First-principles data

trigonal intermetallic IrNiCoCu (space group P3m1, no. 156) was studied in LDA, where its volume of the conventional unit cell equals 46.54 Å³, its number of atoms in the cell equals 4 and its volume per atom equals 11.63 Å³.

Within r2SCAN, rutile-type osmium(IV) oxide is found to have a unit-cell volume of 63.70 Å³ and a number of atoms in the cell of 6.

Na2Y(CO3)2(OH) (space group C2/c) was studied in r2SCAN+rVV10, where its conventional cell volume equals 1170 Å³, its number of atoms in the cell equals 104 and its volume per atom equals 11.25 Å³.

Within PBEsol, tetragonal intermetallic Fe6PtNi (space group P4/mmm, no. 123) is found to have a unit cell volume (8 atoms) of 94.47 Å³ and a volume per atom of 11.81 Å³.

tetragonal intermetallic Mg30Pt17Zn2 (space group P-4m2, no. 115) was studied in r2SCAN, where its volume of the conventional unit cell equals 859.0 Å³ and its number of formula units Z equals 1.

tetragonal intermetallic BaAuIn2Ga (space group I4mm, no. 107) was studied in r2SCAN, where its unit cell volume equals 258.2 Å³ and its number of atoms in the cell equals 10.

Within r2SCAN, rhombohedral lithium hafnium nitride Li2HfN2 (space group R-3m, no. 166) is found to have a cell volume (hexagonal axes, 15 atoms) of 153.8 Å³.

trigonal intermetallic Ti4CrSn3 (space group P-31m, no. 162) was studied in r2SCAN, where its volume of the conventional unit cell equals 296.8 Å³ and its number of atoms in the cell equals 16.